DFT results

Calculations on RhAg4 (I4/m) (+2.4% uniaxial strain along [001]) with HSE (remark: without LO-TO splitting) yield a highest phonon wavenumber at q = 0 (without LO–TO splitting) of 167 1/cm.